Q: What does DFT-r2SCAN give for Gd3SnO (space group Pm-3m)?
A: The density is 8.90 g/cm³.

Task: estimate the DFT-r2SCAN result for TlAmMo2O8 (space group P4/nnc).
Answer: magnetisation 0.37 T

Task: estimate the DFT-r2SCAN result for CoIrSi (space group P4/nmm).
Answer: colour CIELAB (L*) 78, colour CIELAB (a*) 1, colour CIELAB (b*) 3 and colour CIELAB (C*) 3

Q: What does DFT-r2SCAN give for CuP2O6 (space group C2/c)?
A: The electrons per atom (filled shells, Cu 3d) is 9.2, the band centre from the valence band top (filled shells, Cu 3d) is -1.81 eV, the electrons per atom (filled shells, P 3p) is 1.1, the band centre from the valence band top (filled shells, P 3p) is -6.62 eV, the electrons per atom (filled shells, O 2p) is 4.9 and the band centre from the valence band top (filled shells, O 2p) is -4.01 eV.